Simulation summary

Task: estimate the HSE06 result for Ca2FeAgN in P4/mmm.
Answer: calculated energy gap 0.00 eV

Task: estimate the B1WC result for Ga3AlN2P2 in Cm.
Answer: calculated energy gap 0.99 eV

Task: estimate the HSE06 result for NaMgCuH4 in P2_1/m.
Answer: calculated energy gap 3.63 eV

Q: What does HSE06 give for C7H16N8O4S2 in C2?
A: The calculated energy gap is 4.32 eV.

Q: What does HSE06 give for MgSnBi2 in I-42d?
A: The calculated energy gap is 0.00 eV.

Q: What does r2SCAN give for La2YCuO5 in P31m?
A: The calculated energy gap is 2.54 eV.

Q: What does rVV10 give for 2H-WS2 in P63/mmc (+3.6% shear strain between [11-20] and [1-100])?
A: The calculated energy gap is 0.94 eV.
Experiment gives unstrained WS2 (2H, P63/mmc) a band gap of 1.35 eV (single crystal, 300 K, indirect, optical absorption).

Q: What does r2SCAN give for Y5Al in P4/mmm?
A: The calculated energy gap is 0.00 eV.

Q: What does HSE06 give for K2NaSmCl6 in P2_1/c (remark: 4f levels left out)?
A: The calculated energy gap is 6.68 eV.

Q: What does LDA give for dititanium carbide in P4_2/mnm?
A: The calculated energy gap is 0.00 eV.

Q: What does HSE06 give for Tl2HgSiF6 in C2/m?
A: The calculated energy gap is 3.33 eV.

Q: What does r²SCAN+rVV10 give for C14H28N2O12Zn in P-1?
A: The calculated energy gap is 2.94 eV.

Q: What does HSE06 give for Ca2NpO4 in Pbam?
A: The calculated energy gap is 3.55 eV.

Task: estimate the HSE06 result for Rb2CdHf3O8 in R3m.
Answer: calculated energy gap 4.79 eV

Q: What does HSE06 give for Rb3PmSb2Te6 in C2/m (remark: 4f levels left out)?
A: The calculated energy gap is 1.94 eV.

Task: estimate the HSE06 result for PbInF4 in P-1.
Answer: calculated energy gap 3.72 eV